DFT results

crystal	space group	system	method	remark	result
Ca₄AgGa intermetallic	C2/c, no. 15	-	r²SCAN	-	mean net atomic charge of Ca from Bader analysis 1.21 e; mean net atomic charge of Ag from Bader analysis -2.02 e; mean net atomic charge of Ga from Bader analysis -2.83 e
HfTi₄N₄ (hafnium titanium nitride)	Cm, no. 8	-	r2SCAN+rVV10	-	magnetization M 0.00 μB per atom
fluorite-type HgF₂(110)/cubic GaP(110) stack	-	-	r2SCAN+rVV10	-	ideal work of separation (W_sep) 2.05 J/m^2; closest atomic contact across the interface 1.84 Å
RbBaNpO₄ (rubidium barium neptunium oxide)	I4mm, no. 107	-	r2SCAN+U	-	minimum Np–O interatomic distance 2.01 Å; minimum Ba–O interatomic distance 2.69 Å; minimum Rb–O interatomic distance 2.72 Å
ordered Y₂Ge₀.₅Si₀.₅S	I4̄m2, no. 119	-	r²SCAN	-	EF-referenced center of mass of the occupied Si 3p partial DOS -1.39 eV; number of electrons in occupied 3p states per S atom 4.7; EF-referenced center of mass of the occupied S 3p partial DOS -4.30 eV
Sc2NiRh3	R-3m	-	r²SCAN	-	N(EF) 0.70 per eV per atom
RaSrCrAmO₆	C2/c, no. 15	-	r2SCAN+U	-	energy above the ground-state hull 69 meV/atom; density 8.35 g/cm^3; formation energy E_f calculated with spin–orbit coupling (SOC) -2.889 eV per atom
cryolite-type K₃YF₆	P2₁/c, no. 14	-	r²SCAN	-	second-order elastic constant C11 53.0 GPa; second-order elastic constant C12 31.1 GPa; second-order elastic constant C13 21.6 GPa; second-order elastic constant C22 63.7 GPa; second-order elastic constant C23 21.2 GPa; second-order elastic constant C33 51.4 GPa
PtPdTe₂Se₂	Pc, no. 7	(010)-oriented surface, 13.0-Å-thick slab	PBEsol	-	surface energy γ 0.42 J/m^2
Ta₅Fe intermetallic	Cmmm, no. 65	-	WC	-	DOS within ~0.2 eV of EF 0.816 states/eV per atom
Ba₃OTe₂	Pnma, no. 62	-	r2SCAN+rVV10	-	mean Ba Bader volume 29.3 Å^3; mean O Bader volume 19.1 Å^3; mean Te Bader volume 55.5 Å^3
LiAg₄F₅ (lithium silver fluoride)	I4, no. 79	-	r²SCAN	-	number of electrons in occupied 4d states per Ag atom 9.9; occupied Ag 4d band centre relative to the VBM -1.52 eV; number of electrons in occupied 2p states per F atom 5.7; occupied F 2p band centre relative to the VBM -3.37 eV
La₂Rh₄GaGe₃ (lanthanum rhodium gallium germanide)	P4̄m2, no. 115	-	r²SCAN	-	N(EF) 0.67 per eV per atom
baddeleyite (ZrO₂)	-	(Ge_{Zr}–La_{Zr}) defect complex	PBE0	the host may rearrange around Ge_Zr–La_Zr(+1)	ε(1+/2+) − Ev 0.65 eV; ε(0/1+) − Ev 0.68 eV
HfV(PO₄)₃	R3c, no. 161	-	r²SCAN	-	mean net atomic charge of Hf from Bader analysis 2.87 e; mean net atomic charge of V from Bader analysis 2.48 e; mean net atomic charge of P from Bader analysis 3.92 e; mean net atomic charge of O from Bader analysis -1.43 e
RbPb2Ta3O10	P4/mmm	-	r²SCAN	-	E_f -2.60 eV per atom
epsilon-Fe	-	(112̄0)-plane biaxial strain: -0.75%	HSE06	-	lowest Γ-point phonon frequency excluding acoustic modes (imaginary reported as negative) 258.2 1/cm
UPdAs2	P4/nmm	-	MACE-MPA-0 (machine-learned potential)	-	volume 19.4 Å³ per atom
CaVMoO₆ (calcium vanadium molybdenum oxide)	Cc, no. 9	-	r2SCAN+U	-	E_f -2.50 eV per atom
Ba5Bi2O10	Cc	-	r²SCAN	-	powder SHG coefficient 6.57 pm/V; maximum SHG coefficient d for parallel pump and harmonic polarizations 10.4 pm/V; Miller's delta 0.220 pm/V
Ca2BiF	P21/c	O on F's site, in the growth that favours it most	r2SCAN+rVV10 with HSE06 band edges	further charges may be stable	E_form at the VBM (q = 0) 0.90 eV; E_form at the VBM (q = -1) 1.12 eV
Ba₃CaN₂O	P4/mmm, no. 123	-	HSE06	-	calculated E_gap 0.00 eV
TiTaC₂ (titanium tantalum carbide)	P4/mmm, no. 123	-	r²SCAN	-	wavelength of the reflectance dip 570 nm; dip reflectivity R_dip 32 %
Tl₂ZnSnSe₄ (thallium zinc tin selenide)	I4̄2m, no. 121	-	r2SCAN+rVV10	-	me* (∥ ab) 0.44 mₑ; electron effective mass along c 0.40 mₑ
3R-MoTe2	R3m	Te vacancy, site 3a at 0 0 0.25, in the growth that favours it most	r2SCAN+rVV10 with HSE06 band edges	further charges may be stable	E_form at the VBM (q = +2) 2.95 eV; E_form at the VBM (q = +1) 2.58 eV; E_form at the VBM (q = 0) 2.40 eV; E_form at the VBM (q = -1) 3.22 eV; E_form at the VBM (q = -2) 4.50 eV; E_form at the VBM (q = -3) 6.10 eV
ZrGeF₆	P2/c, no. 13	-	HSE06	-	calculated E_gap 5.80 eV
RaAg₂SiS₄	I222, no. 23	-	r²SCAN	-	minimum Si–S interatomic distance 2.14 Å; minimum Ag–S interatomic distance 2.48 Å; minimum Ra–S interatomic distance 3.34 Å
Ta₃V₂C₅ (tantalum vanadium carbide)	-	thin (100)-oriented layer, t_film ≈ 9 Å, surface ∥ parent {211}_cubic	PBEsol	-	unit-cell edge length a 3.066 Å; unit-cell edge length b 7.508 Å; average nearest-neighbor distance 2.016 Å; thickness excluding van der Waals radii 7.568 Å
Rh₃Al₄ intermetallic	R3̄m, no. 166	-	r²SCAN	-	real part of the dielectric function at 633 nm -4.0; ε″(633 nm) 18
Er₃Os₄Ge₁₃ (erbium osmium germanide)	Pm3̄n, no. 223	-	r²SCAN	metallic, and in good metals electrons carry most of the heat	Pugh's ratio B/G 1.80; speed of sound (longitudinal) 4.73 km s⁻¹; transverse sound velocity 2.67 km s⁻¹; average acoustic velocity 2.97 km s⁻¹; T_Debye 337 K; minimum lattice thermal conductivity 0.81 W/m·K
Mg₆ZnGa₅ intermetallic	Cmmm, no. 65	-	r²SCAN	-	Zn 3d PDOS at EF (states/eV/Zn atom) 0.009; Ga 4s PDOS at EF (states/eV/Ga atom) 0.085; Ga 4p PDOS at EF (states/eV/Ga atom) 0.44
TlV₂S₄ (thallium vanadium sulfide)	Imm2, no. 44	-	r²SCAN	-	effective electron mass in the a direction 1.8 mₑ; electron effective mass along c 2.3 mₑ; effective mass of electrons along the crystallographic b axis 4.9 mₑ